Calculated properties

## F-43m BAs(100) on F-43m BeS(100), fit 3
r²SCAN+rVV10 with HSE06 band edges results
remark: this method missed its lab check
valence offset (film less substrate): 2.98 eV
conduction offset (film less substrate): 0.66 eV

## CdSnAs2(110)/BAs(110) heterointerface
r²SCAN+rVV10 with HSE06 band edges results
valence offset (film less substrate): -0.06 eV
conduction offset (film less substrate): -1.63 eV

## R-3 BaSnF6(01-12) on Fm-3m HfO2(110)
r²SCAN+rVV10 with HSE06 band edges results
valence offset (film less substrate): -3.63 eV
conduction offset (film less substrate): -1.31 eV

## Pnma CaSc2O4(001) on P-3m1 HfSe2(0001)
r²SCAN+rVV10 with HSE06 band edges results
valence offset (film less substrate): -0.98 eV
conduction offset (film less substrate): 3.22 eV

## Cs2PbCl6(111)/ThSiO4(100) heterointerface
r²SCAN+rVV10 with HSE06 band edges results
valence offset (film less substrate): -0.599 eV
conduction offset (film less substrate): -4.98 eV

## MnPS3(001)/Si(111) heterointerface
r²SCAN+rVV10 with HSE06 band edges results
valence offset (film less substrate): -1.62 eV
conduction offset (film less substrate): 0.249 eV

## CuBr(110)/Si(110) heterointerface, fit 3
r²SCAN+rVV10 results
remark: this method missed its lab check
valence offset (film less substrate): 0.06 eV
conduction offset (film less substrate): 0.18 eV

## ScVO4(101)/cubic ZnS(110) heterointerface
r²SCAN+rVV10 with HSE06 band edges results
valence offset (film less substrate): -1.81 eV
conduction offset (film less substrate): -1.07 eV

## cubic CdSe(110)/GaSb(110) heterointerface
r²SCAN+rVV10 with HSE06 band edges results
valence offset (film less substrate): -1.42 eV

## InGaP2(100) [zincblende (110)]/BaSiN2(010) heterointerface
r²SCAN+rVV10 with HSE06 band edges results
valence offset (film less substrate): -0.764 eV
conduction offset (film less substrate): -3.12 eV

## ZnSnSb2(110)/HgCdTe2(112) [zincblende (110)] heterointerface, fit 4
r²SCAN+rVV10 with dielectric-dependent hybrid r²SCAN band edges results
remark: not checked against measurements
valence offset (film less substrate): 0.47 eV
conduction offset (film less substrate): 0.29 eV

## Pnma LaRhO3(110) on P63/mmc MoSe2(0001)
r²SCAN+rVV10 with HSE06 band edges results
valence offset (film less substrate): 0.0813 eV
conduction offset (film less substrate): 0.826 eV

## AlN(11-20)/4H SiC(11-20) heterointerface
r²SCAN+rVV10 with HSE06 band edges results
remark: this method missed its lab check
valence offset (film less substrate): -1.99 eV
conduction offset (film less substrate): 0.52 eV

## MgGeAs2(110)/cubic La2O3(110) heterointerface
r²SCAN+rVV10 with HSE06 band edges results
valence offset (film less substrate): 2.45 eV
conduction offset (film less substrate): -0.94 eV

## KH(100)/tetragonal PbTiO3(100) heterointerface
r²SCAN+rVV10 with HSE06 band edges results
valence offset (film less substrate): -0.411 eV
conduction offset (film less substrate): 1.24 eV

## CaF2(111)/Ca3SiO(110) heterointerface, fit 3
r²SCAN+rVV10 with HSE06 band edges results
valence offset (film less substrate): -7.81 eV
conduction offset (film less substrate): 1.13 eV

## trigonal GeO2(10-10)/hexagonal CuAlO2(11-20) heterointerface
r²SCAN+rVV10 with HSE06 band edges results
valence offset (film less substrate): -2.87 eV
conduction offset (film less substrate): -0.94 eV

## Na2O(110)/CuGaSe2(110) heterointerface
r²SCAN+rVV10 with HSE06 band edges results
valence offset (film less substrate): -2.50 eV
conduction offset (film less substrate): -0.272 eV

## MoSe2(0001)/Pd3P2S8(0001) heterointerface
r²SCAN+rVV10 with HSE06 band edges results
valence offset (film less substrate): 1.52 eV
conduction offset (film less substrate): 0.394 eV

## MgGeP2(101)/AgAlSe2(101) heterointerface, fit 3
DFT-HSE06 results
remark: this method missed its lab check
valence offset (film less substrate): 0.31 eV
conduction offset (film less substrate): 0.08 eV

## cubic GeTe(110)/LiTa3O8(110) heterointerface
r²SCAN+rVV10 with HSE06 band edges results
valence offset (film less substrate): 4.83 eV
conduction offset (film less substrate): 0.20 eV

## C2/c Bi2Se3O10(100) on P42/mmc PtS(112)
r²SCAN+rVV10 with HSE06 band edges results
valence offset (film less substrate): -2.42 eV

## SrZnF4(112)/Ge(111) heterointerface, fit 2
r²SCAN+rVV10 with HSE06 band edges results
valence offset (film less substrate): -5.15 eV
conduction offset (film less substrate): 1.83 eV

## CuInSe2(110)/ScNiSb(110) heterointerface
r²SCAN+rVV10 with HSE06 band edges results
valence offset (film less substrate): -0.786 eV
conduction offset (film less substrate): -0.405 eV

## GaAs(110)/Ca2SnO4(101) heterointerface
r²SCAN+rVV10 with HSE06 band edges results
valence offset (film less substrate): 2.83 eV
conduction offset (film less substrate): -0.343 eV

## Sc4C3(110)/BaSnO3(110) heterointerface
r²SCAN+rVV10 with HSE06 band edges results
valence offset (film less substrate): 3.54 eV
conduction offset (film less substrate): 1.92 eV

## CdSnAs2(100)/CdSnP2(100) heterointerface, fit 2
r²SCAN+rVV10 with dielectric-dependent hybrid r²SCAN band edges results
remark: not checked against measurements
valence offset (film less substrate): 0.42 eV
conduction offset (film less substrate): -0.68 eV

## BaSnO3(100)/cubic CdSe(110) heterointerface
r²SCAN+rVV10 with HSE06 band edges results
valence offset (film less substrate): -1.97 eV
conduction offset (film less substrate): -0.777 eV

## R-3m AgInO2(11-20) on R-3m NiBr2(0001)
r²SCAN+rVV10 with HSE06 band edges results
valence offset (film less substrate): 1.35 eV
conduction offset (film less substrate): -0.31 eV

## Cu2ZnGeTe4(100)/Sb2AsS2(20-1) heterointerface
r²SCAN+rVV10 with HSE06 band edges results
valence offset (film less substrate): -0.24 eV
conduction offset (film less substrate): -0.46 eV

## SrSnO3(010)/BaSrTi2O6(110) [perovskite (100)] heterointerface
r²SCAN+rVV10 with HSE06 band edges results
valence offset (film less substrate): -0.47 eV
conduction offset (film less substrate): -0.20 eV

## GaP(110)/MgF2(100) heterointerface
r²SCAN+rVV10 with HSE06 band edges results
valence offset (film less substrate): 5.59 eV
conduction offset (film less substrate): -1.83 eV